Computed values

ordered Ba₀.₇₅Ca₀.₂₅Rh₂In (space group R3̄m); r2SCAN; density of electronic states g(E) within roughly 0.4 eV on either side of the Fermi level: 0.679 states/eV per atom; alloy formation enthalpy from the R3̄m parent compounds BaRh₂In and CaRh₂In: 7.315 meV per atom
Y4Mg5In (space group C2/m); r2SCAN; C46: -11.6 GPa
PdCsBr₃ (space group C2/m), (010) facet, 16.1 Å film; HSE12+SOC; surface ionization energy: 7.40 eV
CePtZn (space group Pnma); r2SCAN; average Bader volume per Ce atom: 20.2 Å^3; average Bader volume per Pt atom: 26.1 Å^3; average Bader volume per Zn atom: 15.4 Å^3
iron(110) (Im3̄m) contact on copper indium telluride (110) (I4̄2d), lattice match 2; r2SCAN+rVV10 with HSE06 band edges (remark: this method failed a lab check: a barrier's change between two metals on one substrate); Schottky barrier Φ_n: 0.347 eV; Schottky barrier Φ_p: 0.485 eV
TlGeIrO₆ (space group P3̄1c); r2SCAN; hole eff. mass (ab plane): 0.66 mₑ; m_h* (∥ c): 10 mₑ
Sn₂Ni₂Y (space group C2/m); r2SCAN; principal EFG component V_zz at the Y site: -9.33 ×10²¹ V/m²; asymmetry parameter of the electric field gradient at Y: 0.97; principal EFG component V_zz at the Ni site: 2.10 ×10²¹ V/m²; asymmetry parameter of the electric field gradient at Ni: 0.92; modulus of the nickel nuclear quadrupole coupling e²Qq/h: 8.21 MHz; frequency of the uppermost Ni NQR line: 4.65 MHz
SnRuSc (space group P4/nmm), Ru-99 Mossbauer data; r2SCAN; Ru isomer shift δ (vs. Ru metal): -0.41 mm/s; electric quadrupole interaction parameter eQV_zz for ruthenium: 0.29 mm/s; principal EFG component V_zz at the Ru site: 3.78 ×10²¹ V/m²; asymmetry parameter of the electric field gradient at Ru: 0.00
Ta₃MgCu₄O₁₂ (space group R3); r2SCAN+U; shear modulus G: 93 GPa; Young's modulus: 241 GPa
SnIn₃Pd₄ (space group Im3̄m); r2SCAN; density of states at the Fermi energy: 0.27 per eV per atom
AlLi₂K₃F₉ (space group P3̄m1); r2SCAN; V/N: 12.0 A^3/atom
vertical BiITe/bismuth oxyiodide heterostructure of monolayers; r2SCAN+rVV10; interlayer binding energy per unit area: 11.1 meV Å⁻²; d_interlayer: 3.74 angstrom; interfacial dipole: 0.0459 eV
Ba₄OSe₃ (space group Pmm2); HSE06; theoretical bandgap: 2.75 eV
Cu₂BaO₂ (space group I4₁/amd), barium vacancy defect (Vac_Ba), in the growth that favours it most; r2SCAN with HSE06 band edges (remark: further charges may be stable); energy of formation for net charge -2 with the electron chemical potential at the VBM: 2.54 eV
ZrInCuSe₃ (space group Cmcm), zirconium vacancy defect (Vac_Zr), in the growth that favours it most; r2SCAN with HSE06 band edges; E_form (E_F at midgap): 1.08 eV
Y4ScSb5 (space group I4/m); r2SCAN; V/N: 29.1 A^3/atom
MnCsP₄O₁₂ (space group P2₁); r2SCAN+U; m_e* along [101]: 11 mₑ
Pb₂CuO₂H₂Cl₃ (space group I4₁/acd); r2SCAN+rVV10; m*_DOS (electrons): 0.79 mₑ; conduction-band effective DOS at 300 K: 1.7e+19 per cm³; energy of the next conduction band above the lowest one: 0.30 eV; effective mass of holes: 2.8 mₑ; hole density-of-states effective mass: 3.9 mₑ; valence band effective density of states N_v at 300 K: 1.9e+20 per cm³
WTa (space group Fd3̄m); r2SCAN; shortest Ta–Ta bond length: 2.79 angstrom; shortest Ta–W bond length: 2.79 angstrom
W₆TaHf₂ (space group C2/m), on the lattice of Ti2TaW6; MS2; density of electronic states g(E) within roughly 0.2 eV on either side of the Fermi level: 0.693 states/eV per atom
U₂MnN₃ (space group Immm), (101) facet, top layer U, then N; r2SCAN; on-site magnetic moment μ of the outermost U atoms: 1.75 μ_B; on-site magnetic moment μ of the outermost Mn atoms: 2.48 μ_B
Ni₂YLaSi₄ (space group Amm2); r2SCAN; shortest Ni–Si bond length: 2.25 angstrom; shortest Y–Si bond length: 3.06 angstrom; shortest La–Si bond length: 3.09 angstrom
film of Ag₃Sb on 3C-SiC(100); r2SCAN; interfacial energy γ: 1.65 J/m^2
Pd3Sn on N-terminated diamond(001); r2SCAN with HSE06 band edges (remark: this method failed its lab check); Schottky barrier Φ_n: 3.42 eV; Schottky barrier Φ_p: 1.87 eV